DFT results

Crystal	Space group	System	Method	Remark	Result
triclinic C6H14Cl2FeNO5	#2	-	r2SCAN+rVV10	-	ΘCW -95 K
monoclinic Mg2HgTe3	#9	-	r2SCAN+rVV10 and r2SCAN	signs depend on the cell's orientation	piezoelectric strain constant d11 2.8 pC/N; piezoelectric strain constant d12 -2.5 pC/N; piezoelectric strain constant d13 -0.2 pC/N; piezoelectric strain constant d15 4.5 pC/N; piezoelectric strain constant d24 5.6 pC/N; piezoelectric strain constant d26 -4.5 pC/N
CH3LiO3	Pna21	-	r2SCAN+rVV10	-	cell volume per atom 9.2 Å3/atom
monoclinic CoRh2	#8	-	r2SCAN meta-GGA	-	cell volume per atom 13.0 Å3/atom
rhombohedral Ba2PtSe	#166	-	r2SCAN+rVV10	-	average on-site IFC (Ba) 61 N/m; average on-site IFC (Pt) 40 N/m; average on-site IFC (Se) 61 N/m
orthorhombic FeNiRh	#44	-	r2SCAN meta-GGA	-	Fe 3d partial density of states at the Fermi level per eV per Fe atom 0.39; Ni 3d partial density of states at the Fermi level per eV per Ni atom 0.93; Rh 4d partial density of states at the Fermi level per eV per Rh atom 0.54
CaY2Ni4Ga2	C2/m	-	r2SCAN meta-GGA	-	reflectance at a wavelength of 450 nm 53 %; reflectance at a wavelength of 550 nm 50 %; reflectance at a wavelength of 633 nm 54 %; reflectance at a wavelength of 650 nm 55 %
T2-MgAl2C2	#164	silicon at the aluminum position	the study of a defect (r2SCAN, against HSE06's band edges)	-	energy of formation of the defect with the Fermi energy at the gap centre, in the growth limit that favours it 0.59 eV
monoclinic Ba2Mn(OH)6	#14	-	HSE06 hybrid DFT	-	max. abs. magnetic moment per Mn atom (within atomic spheres) 4.23 Bohr magnetons
trigonal GaAl2As3	#156	+1.2% (0001) biaxial strain	HSE06 hybrid DFT	-	calculated direct band gap 1.850 eV; harmonic mean of the directional hole effective masses 0.239 m_0; E_strained − E_unstrained 3.185 meV atom⁻¹; mean biaxial stress (tension positive) 2.025 GPa
monoclinic In5PN2Sb2	#12	-	HISS	doubtful: it relaxed to a cell whose proportions differ from the given one's by over 8%	N(E) within ~0.2 eV of EF 0.157 states/eV per atom
rhombohedral BaCa3Ge8	#155	-	DFT (PBEsol)	-	lowest optical-branch frequency at the BZ center (negative for an imaginary mode) -38.61 cm-1